Compound; Symmetry; Functional; Result
monoclinic Hg1 Np1 O8 P2; C2/m; DFT-r2SCAN; abs(m_spin) on Np (SOC) 2.47 μB
monoclinic Br4 Cs1 Fe1 Tl1; P21/m; r2SCAN+U+rVV10; abs(m_spin) on Fe (SOC) 3.52 μB